Calculations on the (303̄1) surface of LuHf₃Be₄Ge₄ (lutetium hafnium beryllium germanide) (P6̄m2) with PBEsol yield a surface energy of 2.05 J/m2.
Calculations on the (010) surface of V₄Ni₂P₃ (vanadium nickel phosphide) (Amm2) (t_film = 20.9 Å) with r2SCAN yield a surface energy of 2.18 J/m2.
With r2SCAN, we obtain for the (001) surface of WB₄ (tungsten boride) (Immm) a surface energy of 2.64 J/m2.
Calculations on the (112) surface of ThWSi₂ (thorium tungsten silicide) (Pnma) with LDA yield a surface energy of 1.80 J/m2.
With r2SCAN, we obtain for the (101̄0) surface of NbCrP (niobium chromium phosphide) (P6̄2m) (t_film = 5.5 Å) (remark: doubtful: it includes the strain energy of another functional's geometry) a surface energy of 2.24 J/m2.
With r2SCAN, we obtain for the (110) surface of NiBi₂ intermetallic (Pa3̄) (t_film = 6.9 Å) a surface energy of 0.49 J/m2.
Calculations on the (100) surface of SrAgZn2In (Imm2) (4.3 Å film) with HISS (remark: doubtful: it includes the strain energy of another functional's geometry) yield a surface energy of 0.76 J/m2.
With r2SCAN, we obtain for the (101) surface of La₂₇Ir₁₇Ga intermetallic (P1) a surface energy of 0.77 J/m2.
With r2SCAN, we obtain for the (001) surface of TbFe2Si2 (I4/mmm) (ending in half a plane of Tb over Si) a surface energy of 2.11 J/m2.
With r2SCAN+rVV10, we obtain for the (110) surface of ordered Mg₀.₇₅Hg₀.₂₅Se (Pmn2₁) (outermost layer HgSe, subsurface MgSe) a surface energy of 0.49 J/m2.
With r2SCAN+rVV10, we obtain for the (310) surface of Al₂SeS₂ (I4₁md) a surface energy of 0.64 J/m2.
With r2SCAN, we obtain for the (121) surface of SnGe25Si14 (P-4) (remark: may be polar) a surface energy of 1.33 J/m2.
Calculations on the (001) surface of BiCuO3 (Pnma) (ending in half a plane of Bi2Cu2 over O, 2 O, 2 O, O, Bi2Cu2 and O) with r2SCAN yield a surface energy of 0.82 J/m2.
Calculations on the (101̄) surface of Cu₆Ga₆Te₅Se₇ (P1) with r2SCAN+rVV10 yield a surface energy of 0.58 J/m2.
With r2SCAN, we obtain for the (010) surface of Mn₂Fe₃Al₃ intermetallic (Immm) a surface energy of 1.93 J/m2.
With r2SCAN, we obtain for the (110) surface of tetragonal NaBH₄ (P4₂/nmc) a surface energy of 0.13 J/m2.
Calculations on the (010) surface of Mg₇Ta₁₆SbO₄₈ (Fmmm) with r2SCAN yield a surface energy of 1.15 J/m2.
Calculations on the (010) surface of Cr₆O₁₁ (chromium oxide) (P1̄) with r2SCAN yield a surface energy of 1.45 J/m2.
With r2SCAN, we obtain for the (321) surface of Li₃PO₄ (P4̄3n) (remark: perhaps lowered by a distortion) a surface energy of 0.59 J/m2.
Calculations on the (101̄) surface of Sc₅O₇ (scandium oxide) (C2/m) with r2SCAN+rVV10 yield a surface energy of 1.19 J/m2.
Calculations on the (101̄1) surface of BeMoN₂ (beryllium molybdenum nitride) (R3m) with r2SCAN (remark: may be polar) yield a surface energy of 2.43 J/m2.
Calculations on the (001) surface of Ti₄CuO₂ (titanium copper oxide) (Cmcm) with r2SCAN yield a surface energy of 1.84 J/m2.
With r2SCAN, we obtain for the (041) surface of Tc₅Si₃ (technetium silicide) (Pbam) a surface energy of 1.85 J/m2.
With r2SCAN, we obtain for the (110) surface of V6Fe12Ga5Ge (Cmmm) a surface energy of 2.39 J/m2.